Simulation summary

compound & symmetry & functional & colour CIELAB (L*) & colour CIELAB (a*) & colour CIELAB (b*) & colour CIELAB (C*) \\
\hline
Sr$_2$Pt$_4$CuGe$_3$ & P$\bar{4}$m2 & r2SCAN & 76 & 4 & 5 & 6 \\
CaLa$_2$N$_2$ & Immm & r2SCAN & 48 & 11 & -11 & 16 \\